Computed values

compound, space group, method, result
Mo5Ir, No. 65, r2SCAN+SOC, volume of the conventional unit cell (Z = 2) 185.9 Å³; volume per atom 15.49 Å³
Ag2CdSnSe4, No. 111, r2SCAN meta-GGA, cell volume V 224.2 Å³; number of formula units Z 1
LiBeSb, No. 216, PET-MAD-S 1.6 (machine-learned potential), unit cell volume (Z = 4) 217.1 Å³
UMn4P2, No. 136, r2SCAN meta-GGA, unit-cell volume (Z = 2) 175.9 Å³